Calculated properties

| compound | symmetry | case | theory | remark | result |
|---|---|---|---|---|---|
| AsBa8Pt3 | R-3m | - | r2SCAN+rVV10 | - | principal EFG component Vzz at the As site 3.57 ×10²¹ V/m²; EFG asymmetry (As) 0.00; magnitude of e²qQ/h at the As site 26.8 MHz; highest As NQR frequency 13.4 MHz |
| AlPt | C2/m | - | r²SCAN | - | volume-specific absorption cross-section σ_abs/V of a small sphere in H₂O (400–700 nm) 14 μm²/μm³; volume-specific absorption cross-section σ_abs/V of a small sphere in H₂O (700–1350 nm) 5.9 μm²/μm³ |
| Tl6ICl5 | C2/m | - | r2SCAN+rVV10 shifted to the HSE06 gap | - | zero-frequency electronic refractive index 2.18; high-frequency dielectric constant ε∞ 4.75; n(589 nm) 2.30; birefringence in the long-wavelength limit 0.025; birefringence at 589 nm 0.024; Abbe number 12 |
| largely disordered RuTl deposited on Al2O3, with 4.5 interfacial O atoms per nm² | - | - | r2SCAN with HSE06 band edges | a learned potential made the glass; doubtful | Schottky barrier to the valence band 3.675 eV |
| GeP2S3Sc6 | C2/m | - | r²SCAN | - | calculated VBM–CBM gap 0.00 eV |
| Be2FeO10Si2Y2 | P21/c | - | r2SCAN+U | - | RMS atomic displacement (Fe, a axis, 298 K) 0.067 Å; RMS atomic displacement (Fe, b axis, 298 K) 0.076 Å; rms displacement of Fe along c at 298 K 0.063 Å; RMS atomic displacement (Si, a axis, 298 K) 0.056 Å; RMS atomic displacement (Si, b axis, 298 K) 0.057 Å; rms displacement of Si along c at 298 K 0.055 Å |
| Rh4Pb5 | Fmmm | - | r²SCAN | - | plasma frequency 2.92 eV; root-mean-square Fermi velocity 4.30 ×10⁵ m/s; product of resistivity and mean free path 27.1 ×10⁻¹⁶ Ω m²; plasma frequency along the direction where it is lowest 2.41 eV; maximum Drude plasma frequency 3.74 eV; ρλ product along the best axis 18.6 ×10⁻¹⁶ Ω m² |
| BaClNPb | Pmm2 | at 3 GPa | r²SCAN | - | average volume per atom 25.4 Å³ per atom |
| AgHgRb2 | P21/m | - | r²SCAN | - | ρλ product along the least favorable axis 70.5 ×10⁻¹⁶ Ω m² |
| GeHf2Sb2Si | P-4m2 | - | PET-OMat-S (machine-learned potential) | - | wavenumber of the lowest-lying optical phonon at the Brillouin zone centre (negative if imaginary) 75.35 cm⁻¹ |
| CrFe3O8Zn2 | R-3m | at 600 K | r2SCAN+U | - | lattice thermal conductivity 9.8 W m-1 K-1; isotope-pure lattice thermal conductivity (LTC) 9.9 W m-1 K-1; κph with boundary scattering for 100 nm grains 5.6 W m-1 K-1; lattice thermal diffusivity 2.7 mm²/s; heat capacity at constant volume (Cv) 3.62 MJ/(m³ K); heat-capacity-weighted anharmonic linewidth (% of frequency) 3.2 |
| GeHfO6Sr2 | P4/mmm | - | r2SCAN with spin–orbit coupling | - | hole-band spin splitting 0.00 meV; linear spin-splitting coefficient for holes 0.00 eV Å; conduction-band spin splitting 0.00 meV; spin-splitting coefficient α for conduction electrons 0.00 eV Å |